First-principles data

| crystal | symmetry | system | theory | remark | result |
|---|---|---|---|---|---|
| MgB₄ | No. 62 | hole transport | r2SCAN with spin–orbit coupling | The undoped crystal's own electrons and holes change the coefficient by 10 μV/K or more up to 10¹⁸ per cm³ at 600 K and up to 10¹⁹ at 900 K, and the second set's often at heavier doping and lower temperature too. Those values hang on the gap, and on giving electrons and holes the same relaxation time. r2SCAN usually makes a gap too narrow. HSE06 gives these bands a gap of 0.67 eV | Seebeck coefficient at 600 K and a carrier concentration of 1e+18 cm⁻³ 263 μV/K; Seebeck coefficient at 600 K and a carrier concentration of 1e+19 cm⁻³ 251 μV/K; Seebeck coefficient at 600 K and a carrier concentration of 1e+20 cm⁻³ 92 μV/K |
| ordered Ba₀.₅Sr₀.₅SeO₃ | No. 148 | hole transport | r2SCAN with spin–orbit coupling | - | Seebeck coefficient at 600 K and a carrier concentration of 1e+18 cm⁻³ 719 μV/K; Seebeck coefficient at 600 K and a carrier concentration of 1e+19 cm⁻³ 521 μV/K; Seebeck coefficient at 600 K and a carrier concentration of 1e+20 cm⁻³ 324 μV/K; Seebeck coefficient at 600 K and a carrier concentration of 1e+21 cm⁻³ 137 μV/K |
| GeBr₂F₁₀ | No. 14 | hole transport | HSE06 with spin–orbit coupling | The holes are so heavy that they may hop rather than move in bands, which the calculation assumes | Seebeck coefficient at 600 K and a carrier concentration of 1e+18 cm⁻³ 832 μV/K; Seebeck coefficient at 600 K and a carrier concentration of 1e+19 cm⁻³ 634 μV/K; Seebeck coefficient at 600 K and a carrier concentration of 1e+20 cm⁻³ 435 μV/K; Seebeck coefficient at 600 K and a carrier concentration of 1e+21 cm⁻³ 236 μV/K |
| SrY₂F₈ | No. 12 | n-type carriers | r2SCAN with spin–orbit coupling | - | Seebeck coefficient at 600 K and a carrier concentration of 1e+18 cm⁻³ -598 μV/K; Seebeck coefficient at 600 K and a carrier concentration of 1e+19 cm⁻³ -401 μV/K; Seebeck coefficient at 600 K and a carrier concentration of 1e+20 cm⁻³ -212 μV/K; Seebeck coefficient at 600 K and a carrier concentration of 1e+21 cm⁻³ -75 μV/K |
| Li₆UO₆ | No. 166 | hole transport | r2SCAN with spin–orbit coupling | - | Seebeck coefficient at 600 K and a carrier concentration of 1e+18 cm⁻³ 728 μV/K; Seebeck coefficient at 600 K and a carrier concentration of 1e+19 cm⁻³ 530 μV/K; Seebeck coefficient at 600 K and a carrier concentration of 1e+20 cm⁻³ 335 μV/K; Seebeck coefficient at 600 K and a carrier concentration of 1e+21 cm⁻³ 162 μV/K |
| K₂H₇P₃O₉ | No. 2 | hole transport | HSE06 with spin–orbit coupling | The holes are so heavy that they may hop rather than move in bands, which the calculation assumes | Seebeck coefficient at 600 K and a carrier concentration of 1e+18 cm⁻³ 782 μV/K; Seebeck coefficient at 600 K and a carrier concentration of 1e+19 cm⁻³ 583 μV/K; Seebeck coefficient at 600 K and a carrier concentration of 1e+20 cm⁻³ 385 μV/K; Seebeck coefficient at 600 K and a carrier concentration of 1e+21 cm⁻³ 186 μV/K |
| orthorhombic YInO₃ | - | hole transport | HSE06 with spin–orbit coupling | - | Seebeck coefficient at 600 K and a carrier concentration of 1e+18 cm⁻³ 660 μV/K; Seebeck coefficient at 600 K and a carrier concentration of 1e+19 cm⁻³ 462 μV/K; Seebeck coefficient at 600 K and a carrier concentration of 1e+20 cm⁻³ 274 μV/K; Seebeck coefficient at 600 K and a carrier concentration of 1e+21 cm⁻³ 135 μV/K |
| GeOF₂ | No. 52 | n-type carriers | r2SCAN with spin–orbit coupling | - | Seebeck coefficient at 600 K and a carrier concentration of 1e+18 cm⁻³ -524 μV/K; Seebeck coefficient at 600 K and a carrier concentration of 1e+19 cm⁻³ -328 μV/K; Seebeck coefficient at 600 K and a carrier concentration of 1e+20 cm⁻³ -148 μV/K |
| ordered InAs₀.₂₅P₀.₇₅ | No. 38 | hole transport | r2SCAN with spin–orbit coupling | The undoped crystal's own electrons and holes change the coefficient by 10 μV/K or more up to 10¹⁸ per cm³ at 900 K, and the second set's often at heavier doping and lower temperature too. Those values hang on the gap, and on giving electrons and holes the same relaxation time. r2SCAN usually makes a gap too narrow. HSE06 gives these bands a gap of 1.06 eV | Seebeck coefficient at 600 K and a carrier concentration of 1e+18 cm⁻³ 594 μV/K; Seebeck coefficient at 600 K and a carrier concentration of 1e+19 cm⁻³ 398 μV/K; Seebeck coefficient at 600 K and a carrier concentration of 1e+20 cm⁻³ 219 μV/K; Seebeck coefficient at 600 K and a carrier concentration of 1e+21 cm⁻³ 83 μV/K |
| orthorhombic CaHfO₃ | No. 62 | hole transport | HSE06 with spin–orbit coupling | - | Seebeck coefficient at 600 K and a carrier concentration of 1e+18 cm⁻³ 733 μV/K; Seebeck coefficient at 600 K and a carrier concentration of 1e+19 cm⁻³ 535 μV/K; Seebeck coefficient at 600 K and a carrier concentration of 1e+20 cm⁻³ 341 μV/K; Seebeck coefficient at 600 K and a carrier concentration of 1e+21 cm⁻³ 170 μV/K |
| CuAlTe2 | I-42d | electrons | r2SCAN with spin–orbit coupling | - | Seebeck coefficient at 600 K and a carrier concentration of 1e+18 cm⁻³ -670 μV/K; Seebeck coefficient at 600 K and a carrier concentration of 1e+19 cm⁻³ -472 μV/K; Seebeck coefficient at 600 K and a carrier concentration of 1e+20 cm⁻³ -282 μV/K; Seebeck coefficient at 600 K and a carrier concentration of 1e+21 cm⁻³ -120 μV/K |
| AgC2O2 | P21/c | holes | r2SCAN with spin–orbit coupling | - | Seebeck coefficient at 600 K and a carrier concentration of 1e+18 cm⁻³ 757 μV/K; Seebeck coefficient at 600 K and a carrier concentration of 1e+19 cm⁻³ 559 μV/K; Seebeck coefficient at 600 K and a carrier concentration of 1e+20 cm⁻³ 361 μV/K; Seebeck coefficient at 600 K and a carrier concentration of 1e+21 cm⁻³ 168 μV/K |
| BaP₂ | No. 14 | hole transport | HSE06 with spin–orbit coupling | - | Seebeck coefficient at 600 K and a carrier concentration of 1e+18 cm⁻³ 695 μV/K; Seebeck coefficient at 600 K and a carrier concentration of 1e+19 cm⁻³ 498 μV/K; Seebeck coefficient at 600 K and a carrier concentration of 1e+20 cm⁻³ 305 μV/K; Seebeck coefficient at 600 K and a carrier concentration of 1e+21 cm⁻³ 136 μV/K |
| NbBr4 | C2/m | electrons | r2SCAN with spin–orbit coupling | The undoped crystal's own electrons and holes change the coefficient by 10 μV/K or more up to 10¹⁸ per cm³ at 900 K, and the second set's often at heavier doping and lower temperature too. Those values hang on the gap, and on giving electrons and holes the same relaxation time. r2SCAN usually makes a gap too narrow. HSE06 gives these bands a gap of 1.75 eV | Seebeck coefficient at 600 K and a carrier concentration of 1e+18 cm⁻³ -683 μV/K; Seebeck coefficient at 600 K and a carrier concentration of 1e+19 cm⁻³ -485 μV/K; Seebeck coefficient at 600 K and a carrier concentration of 1e+20 cm⁻³ -290 μV/K; Seebeck coefficient at 600 K and a carrier concentration of 1e+21 cm⁻³ -109 μV/K |
| Na3BiO4 | P2/c | holes | r2SCAN with spin–orbit coupling | The holes are so heavy that they may hop rather than move in bands, which the calculation assumes | Seebeck coefficient at 600 K and a carrier concentration of 1e+18 cm⁻³ 830 μV/K; Seebeck coefficient at 600 K and a carrier concentration of 1e+19 cm⁻³ 632 μV/K; Seebeck coefficient at 600 K and a carrier concentration of 1e+20 cm⁻³ 433 μV/K; Seebeck coefficient at 600 K and a carrier concentration of 1e+21 cm⁻³ 236 μV/K |
| CaSnTeO₆ | No. 149 | n-type carriers | HSE06 with spin–orbit coupling | - | Seebeck coefficient at 600 K and a carrier concentration of 1e+18 cm⁻³ -474 μV/K; Seebeck coefficient at 600 K and a carrier concentration of 1e+19 cm⁻³ -279 μV/K; Seebeck coefficient at 600 K and a carrier concentration of 1e+20 cm⁻³ -111 μV/K |
| Ba₂SiS₄ | No. 11 | n-type carriers | HSE06 with spin–orbit coupling | - | Seebeck coefficient at 600 K and a carrier concentration of 1e+18 cm⁻³ -652 μV/K; Seebeck coefficient at 600 K and a carrier concentration of 1e+19 cm⁻³ -454 μV/K; Seebeck coefficient at 600 K and a carrier concentration of 1e+20 cm⁻³ -262 μV/K; Seebeck coefficient at 600 K and a carrier concentration of 1e+21 cm⁻³ -98 μV/K |
| BiInS₂ | No. 166 | hole transport | HSE06 with spin–orbit coupling | - | Seebeck coefficient at 600 K and a carrier concentration of 1e+18 cm⁻³ -3 μV/K; Seebeck coefficient at 600 K and a carrier concentration of 1e+19 cm⁻³ -3 μV/K; Seebeck coefficient at 600 K and a carrier concentration of 1e+20 cm⁻³ -3 μV/K; Seebeck coefficient at 600 K and a carrier concentration of 1e+21 cm⁻³ -4 μV/K |
| Sr₃AlSb₃ | No. 64 | hole transport | r2SCAN with spin–orbit coupling | The undoped crystal's own electrons and holes change the coefficient by 10 μV/K or more up to 10¹⁹ per cm³ at 900 K, and the second set's often at heavier doping and lower temperature too. Those values hang on the gap, and on giving electrons and holes the same relaxation time. r2SCAN usually makes a gap too narrow. HSE06 gives these bands a gap of 0.83 eV | Seebeck coefficient at 600 K and a carrier concentration of 1e+18 cm⁻³ 556 μV/K; Seebeck coefficient at 600 K and a carrier concentration of 1e+19 cm⁻³ 368 μV/K; Seebeck coefficient at 600 K and a carrier concentration of 1e+20 cm⁻³ 182 μV/K; Seebeck coefficient at 600 K and a carrier concentration of 1e+21 cm⁻³ 45 μV/K |
| LiTiO(PO4) | Pnma | holes | HSE06 with spin–orbit coupling | - | Seebeck coefficient at 600 K and a carrier concentration of 1e+18 cm⁻³ 759 μV/K; Seebeck coefficient at 600 K and a carrier concentration of 1e+19 cm⁻³ 560 μV/K; Seebeck coefficient at 600 K and a carrier concentration of 1e+20 cm⁻³ 362 μV/K; Seebeck coefficient at 600 K and a carrier concentration of 1e+21 cm⁻³ 168 μV/K |
| SrPtGe | No. 198 | hole transport | HSE06 with spin–orbit coupling | - | Seebeck coefficient at 600 K and a carrier concentration of 1e+18 cm⁻³ 13 μV/K; Seebeck coefficient at 600 K and a carrier concentration of 1e+19 cm⁻³ 13 μV/K; Seebeck coefficient at 600 K and a carrier concentration of 1e+20 cm⁻³ 13 μV/K; Seebeck coefficient at 600 K and a carrier concentration of 1e+21 cm⁻³ 14 μV/K |
| Bi₃AsS₆ | No. 11 | hole transport | r2SCAN with spin–orbit coupling | The undoped crystal's own electrons and holes change the coefficient by 10 μV/K or more up to 10¹⁸ per cm³ at 600 K and up to 10²⁰ at 900 K, and the second set's often at heavier doping and lower temperature too. Those values, of which some even have their sign reversed, hang on the gap, and on giving electrons and holes the same relaxation time. r2SCAN usually makes a gap too narrow. HSE06 gives these bands a gap of 0.95 eV | Seebeck coefficient at 600 K and a carrier concentration of 1e+18 cm⁻³ 198 μV/K; Seebeck coefficient at 600 K and a carrier concentration of 1e+19 cm⁻³ 486 μV/K; Seebeck coefficient at 600 K and a carrier concentration of 1e+20 cm⁻³ 298 μV/K; Seebeck coefficient at 600 K and a carrier concentration of 1e+21 cm⁻³ 109 μV/K |
| ordered Mg₀.₅Hg₀.₂₅Cd₀.₂₅Se | No. 121 | n-type carriers | r2SCAN with spin–orbit coupling | - | Seebeck coefficient at 600 K and a carrier concentration of 1e+18 cm⁻³ -346 μV/K; Seebeck coefficient at 600 K and a carrier concentration of 1e+19 cm⁻³ -165 μV/K; Seebeck coefficient at 600 K and a carrier concentration of 1e+20 cm⁻³ -52 μV/K |
| Zn₂Ge₃O₈ | No. 212 | n-type carriers | r2SCAN with spin–orbit coupling | - | Seebeck coefficient at 600 K and a carrier concentration of 1e+18 cm⁻³ -426 μV/K; Seebeck coefficient at 600 K and a carrier concentration of 1e+19 cm⁻³ -233 μV/K; Seebeck coefficient at 600 K and a carrier concentration of 1e+20 cm⁻³ -81 μV/K |